Computed values

| formula | space group | functional | result |
|---|---|---|---|
| trigonal Ba6I14Li3 | #143 | r2SCAN+rVV10 | volume of the unit cell (23 atoms) 907.1 Å³ |
| orthorhombic AgCaGe2Mn | #22 | SevenNet-l3i5 (machine-learned potential) | cell volume (Z = 4) 397.1 Å³ |
| alpha-Ni2P2Th | - | DFT-r2SCAN | unit cell volume 317.0 Å³; number of atoms in the cell 20 |
| monoclinic BiCdClO2 | #11 | DFT-r2SCAN | cell volume 190.2 Å³; number of atoms in the cell 10 |